Computed values

According to PET-MAD, harmonic, on a structure that the potential relaxed and DFT didn't, ZrB8 in Cm has a frequency of the softest zone-centre optic mode with a machine-learning interatomic potential (negative when imaginary) of 65 cm-1, an ω_max(Γ) (MLIP, no LO-TO splitting) of 1153 cm-1, a lowest cell-doubling zone-boundary phonon frequency (MLIP, imaginary modes shown as negative) of 38 cm-1, an imaginary soft-mode frequency from an ML potential (most negative value, 0 if none) of 0 cm-1, a maximum phonon frequency (machine-learning potential) of 1153 cm-1 and a ⟨ω_ph⟩ (ML potential) of 605 cm-1. At the a learned potential, harmonic, on a structure that the potential relaxed and DFT didn't level, cesium perchlorate in P4/n shows a frequency of the softest zone-centre optic mode with a machine-learning interatomic potential (negative when imaginary) of 47 cm-1, an ω_max(Γ) (MLIP, no LO-TO splitting) of 1144 cm-1, a lowest cell-doubling zone-boundary phonon frequency (MLIP, imaginary modes shown as negative) of 32 cm-1, an imaginary soft-mode frequency from an ML potential (most negative value, 0 if none) of 0 cm-1, a maximum phonon frequency (machine-learning potential) of 1185 cm-1 and a ⟨ω_ph⟩ (ML potential) of 440 cm-1.